Simulation summary

Pd3SmTe4 (Pm-3n, no. 223) | r2SCAN (remark: 4f moments left out) | total spin moment 0.00 μB per formula unit
K9BaOC4N8F (P2, no. 3) | r2SCAN | total magnetic moment per formula unit 0.00 μB